Computed values

r2SCAN+rVV10 predicts that cubic AlSb (331) (F-43m) (remark: may be polar) has a surface formation energy of 0.98 J m⁻². r2SCAN+U gives monoclinic CaLaMnMoO6 (Pc) a computed VBM–CBM gap of 1.28 eV. r²SCAN predicts that Sc4Al3GaO12 (P-1) (remark: without LO-TO splitting) has a top zone-centre optical mode of 721 cm^-1. r²SCAN predicts that hexagonal BaAlSi (P-6m2) has a density of states at the Fermi level of 0.46 per eV per atom. r2SCAN+SOC predicts that p-type carriers in monoclinic ZnMo2O7 (P21) has a Seebeck coefficient α for a doping density of 1e+18/cm³ at 600 K of 757 μV/K, a Seebeck coefficient α for a doping density of 1e+19/cm³ at 600 K of 558 μV/K, a Seebeck coefficient α for a doping density of 1e+20/cm³ at 600 K of 360 μV/K and a Seebeck coefficient α for a doping density of 1e+21/cm³ at 600 K of 159 μV/K. GAM predicts that HfTa2 (P-62m) has a density of states within about 0.2 eV of the Fermi energy of 1.471 states/eV per atom. r²SCAN gives tetragonal Rb3Ta(O2)4 (I-42m) an average Rb Bader charge of 0.89 e, an average Ta Bader charge of 2.92 e and an average O Bader charge of -0.70 e. r²SCAN predicts that rhombohedral Sr2CaNi9 (R-3m) has a V/N of 15.0 Å3/atom. r2SCAN+rVV10 predicts that melt-quenched amorphous 48.6ZnO-35.8SnO2-12.7Ga2O3-2.9In2O3 (mol%) (remark: a learned potential made the glass) has a Born effective charge averaged over Ga atoms of 2.99 e, a Born effective charge averaged over In atoms of 3.28 e, a Born effective charge averaged over O atoms of -2.06 e, a Born effective charge averaged over Sn atoms of 3.97 e and a Born effective charge averaged over Zn atoms of 2.19 e. r²SCAN predicts that orthorhombic Y6Ru2Bi (Immm) has a maximum ρλ over the transport axes of 50.1 ×10⁻¹⁶ Ω m² and a spin polarization of the current of -8 %. HSE gives Mg2HgCdS4 (I-42m) a high-frequency dielectric constant of 4.80, an optical refractive index of 2.19, a linear birefringence of 0.024, a reflectance in the transparent region below the gap of 0.139 and an electronic polarizability αe of 25.7 Å³ per formula unit. r2SCAN shifted to the HSE06 gap gives Na2Mn(NH2)4 (P21/c) a refractive index extrapolated to infinite wavelength of 1.66, a high-frequency dielectric constant of 2.75, a real refractive index (589 nm) of 1.69, a static electronic birefringence of 0.034, a birefringence value (Δn) at λ = 589 nm of 0.049 and an Abbe no. of 23. GGA-PBEsol predicts that rhombohedral Mg4SSe2Te (R3m) has a bulk modulus B of 46 GPa. r²SCAN gives rhombohedral BaSr(SeO3)2 (R-3) an ωLO,max of 809 cm^-1. GGA-PBEsol predicts that tetragonal MgAs2 (I4122) (at 3 gigapascals) has a V/N of 22.2 Å3/atom. r²SCAN predicts that trigonal SnSi5 (P-3m1) has a density of states within about 0.4 eV of the Fermi energy of 0.184 states/eV per atom.